DFT results

With r2SCAN with HSE06 band edges, we obtain for Zr3Ni on amorphous SiO2 (remark: a learned potential made the glass; doubtful) a Schottky barrier height for holes of 5.752 eV.